First-principles data

Ga2AsBi [No. 122] by PET-MAD-S 1.6 (machine-learned potential) -> unit cell volume 433.0 Å³, number of formula units Z 4
Cs12Pb11BeBr24Cl12 [No. 1] by r2SCAN -> unit cell volume (Z = 1) 2257 Å³